First-principles data

Q: What does r2SCAN meta-GGA give for Bi4O9Sm2 (#10)?
A: The mass density is 8.10 g/cm^3 and the decomposition energy (negative if stable) is 13 meV/atom.